Ba2CrF6 (No. 2) by PBEsol -> unit-cell volume 274.9 Å³, number of atoms in the cell 18
AlN (F-43m) by WC -> unit-cell volume 84.27 Å³, number of atoms in the cell 8, volume per atom 10.53 Å³
BiScCl6 (R-3) by HSE06 -> unit-cell volume (hexagonal axes, 24 atoms) 656.6 Å³
TiNiGa (No. 189) by r2SCAN -> unit-cell volume 122.7 Å³, number of formula units Z 3